Task: estimate the r²SCAN result for In1 Pt2 Sc2 (space group Immm).
Answer: mean interband ε2 from 800 to 2500 nm 27